First-principles data

r2SCAN predicts that Nb6Co16Ge7 in Fm-3m has an elastic constant C11 of 357 GPa, an elastic constant C12 of 134 GPa and an elastic constant C44 of 109 GPa.